Calculated properties

NaYIrO4 (P21/c) / r²SCAN / modulus of elasticity in shear: 47 GPa / E: 125 GPa